Calculated properties

Within r2SCAN+rVV10, C13H17ClN2O (P-1) is found to have a unit-cell volume (68 atoms) of 604.5 Å³ and a volume per atom of 8.890 Å³.
Within PBEsol, V2Al5Zn (Cmmm) is found to have a unit-cell volume (16 atoms) of 229.1 Å³.
KYTe2 (P-3m1) was studied in r2SCAN, where its unit-cell volume (4 atoms) equals 144.7 Å³ and its volume per atom equals 36.17 Å³.
tetragonal WReO₆ (P4/mmm, No. 123) was studied in PET-MAD-S 1.6 (machine-learned potential), where its unit-cell volume equals 107.3 Å³ and its number of atoms in the cell equals 8.
Within r2SCAN, In2Ga2AlSb5 (R3m) is found to have a unit-cell volume (hexagonal axes) of 944.9 Å³ and a number of formula units Z of 3.
KNaO (P4/nmm) was studied in HSE06, where its unit-cell volume (6 atoms) equals 99.00 Å³.
Y4O4I3Br (Cm) was studied in r2SCAN+D3(BJ), where its unit-cell volume (24 atoms) equals 551.9 Å³ and its volume per atom equals 22.99 Å³.
Within PBE+D3(BJ), willemite-II Si₃N₄ is found to have a unit-cell volume of 268.5 Å³, a number of formula units Z of 4 and a volume per atom of 9.591 Å³.